Simulation summary

PBEsol+DMFT gives VSnSe₄ (P1̄) an electronic heat capacity coefficient γ of 19.482 mJ/(mol K²).

PBEsol+DMFT predicts that TiRh3 (R-3m) has an electronic heat capacity coefficient γ of 9.280 mJ/(mol K²). Measurements on TiRh3 (Pm-3m) find a Sommerfeld coefficient of 11.4 mJ/(mol K²) (low-temperature specific heat).

PBEsol+DMFT gives VCo3S4 (P-43m) an electronic heat capacity coefficient γ of 14.480 mJ/(mol K²).

PBEsol+DMFT predicts that BaLaTi₂O₆ (P4/mmm) has an electronic heat capacity coefficient γ of 11.61 mJ/(mol K²).

PBEsol+DMFT gives CrFe₂Ru (I4/mmm) an electronic heat capacity coefficient γ of 21.192 mJ/(mol K²).

PBEsol+DMFT predicts that LaNbSi₃ (P6₃/mmc) has an electronic heat capacity coefficient γ of 6.525 mJ/(mol K²).

PBEsol+DMFT gives Pt₈Pd₂ZnHg (I4/mmm) an electronic heat capacity coefficient γ of 43.64 mJ/(mol K²).

PBEsol+DMFT predicts that a (100)-oriented surface of YCo₂Ga₂ (I4/mmm) (film thickness 4.0 Å) has an electronic heat capacity coefficient γ of 25.020 mJ/(mol K²).

PBEsol+DMFT gives YNiBi (P6₃/mmc) an electronic heat capacity coefficient γ of 3.102 mJ/(mol K²).

PBEsol+DMFT gives hexagonal Co₃N ((112̄0) biaxial strain, ε∥ = -2.25%, ε⊥ = 0) an electronic heat capacity coefficient γ of 37.624 mJ/(mol K²).

PBEsol+DMFT gives VCo (Pm3̄m) an electronic heat capacity coefficient γ of 25.90 mJ/(mol K²).

PBEsol+DMFT predicts that NiW₃B₄ (Cm) (shear strain of +5.4% between the [100] and [010] directions) has an electronic heat capacity coefficient γ of 6.784 mJ/(mol K²).

PBEsol+DMFT gives Sc4CoCu3 (P4/mmm) an electronic heat capacity coefficient γ of 19.456 mJ/(mol K²).

PBEsol+DMFT gives B11 TiAu (P4/nmm) an electronic heat capacity coefficient γ of 2.922 mJ/(mol K²).

PBEsol+DMFT gives MnGa₂Al₆ (P6̄2m) an electronic heat capacity coefficient γ of 6.678 mJ/(mol K²).

PBEsol+DMFT gives Hf₂Ni₂Sn (Cmmm) an electronic heat capacity coefficient γ of 7.060 mJ/(mol K²).

PBEsol+DMFT gives Nb3Ta2Mo (Amm2) an electronic heat capacity coefficient γ of 18.354 mJ/(mol K²).

PBEsol+DMFT predicts that PtNiAgAl3 (P4mm) has an electronic heat capacity coefficient γ of 4.134 mJ/(mol K²).

PBEsol+DMFT gives Hf₂CoNi₆ (C2/m) an electronic heat capacity coefficient γ of 31.221 mJ/(mol K²).

PBEsol+DMFT predicts that a (110)-oriented surface of Cu₂STe (I4̄2d) (film thickness 3.9 Å) has an electronic heat capacity coefficient γ of 10.908 mJ/(mol K²).

PBEsol+DMFT gives Hf₇CrZn₄N₄ (Cm) an electronic heat capacity coefficient γ of 38.58 mJ/(mol K²).

PBEsol+DMFT predicts that TiMn₂In (P4/mmm) (same cell size and shape as TiMn₂Al) has an electronic heat capacity coefficient γ of 69.48 mJ/(mol K²).

PBEsol+DMFT predicts that Ni₃PtPd₃Al (C2/c) has an electronic heat capacity coefficient γ of 64.456 mJ/(mol K²).

PBEsol+DMFT gives VTi₃S₄Te₄ (P3m1) an electronic heat capacity coefficient γ of 15.20 mJ/(mol K²).